Crystal, Symmetry, System, Theory, Remark, "S (600 K, doping 1e+18 cm⁻³) [μV/K]", "S (600 K, doping 1e+19 cm⁻³) [μV/K]", "S (600 K, doping 1e+20 cm⁻³) [μV/K]", "S (600 K, doping 1e+21 cm⁻³) [μV/K]"
Ba2Zn2Sb2O, P63/mmc, electrons, r²SCAN+SOC, "The undoped crystal's own electrons and holes change the coefficient by 10 μV/K or more up to 10¹⁸ per cm³ at 900 K, and the second set's often at heavier doping and lower temperature too. Those values hang on the gap, and on giving electrons and holes the same relaxation time. r2SCAN usually makes a gap too narrow. HSE06 gives these bands a gap of 0.85 eV", -568, -374, -188, -60